Simulation summary

[r2SCAN] Fe3Pd13 [P4/mmm]: conventional cell volume = 232.6 Å³, number of formula units Z = 1, volume per atom = 14.54 Å³
[PBEsol] B6Hf2V [P6/mmm]: conventional cell volume = 82.54 Å³, number of formula units Z = 1